Sm3Rh2 in R-3 was studied in r²SCAN, where its DOS at the Fermi level equals 0.60 per eV per atom.
Within r²SCAN, W4B3 in C2/m is found to have a DOS at the Fermi level of 0.45 per eV per atom.